First-principles data

| compound | space group | functional | result |
|---|---|---|---|
| Ba2CuGa4Ge3 | No. 115 | DFT (r2SCAN) | states at the Fermi level per eV per atom of its element (Ba 5d) 0.36; states at the Fermi level per eV per atom of its element (Cu 3d) 0.10; states at the Fermi level per eV per atom of its element (Ga 4s) 0.12; states at the Fermi level per eV per atom of its element (Ga 4p) 0.27; states at the Fermi level per eV per atom of its element (Ge 4s) 0.066; states at the Fermi level per eV per atom of its element (Ge 4p) 0.22 |
| Pt3AuO6 | No. 65 | DFT (r2SCAN) | states at the Fermi level per eV per atom of its element (Pt 5d) 0.22; states at the Fermi level per eV per atom of its element (Au 5d) 0.32; states at the Fermi level per eV per atom of its element (O 2p) 0.069 |